Task: estimate the DFT-HSE06 result for F_O-Zr_Hf in ferroelectric orthorhombic HfO2 (remark: some electrons of F_O–Zr_Hf(-3) may be the host's own; shallow levels aren't counted).
Answer: lowest stable charge -3 e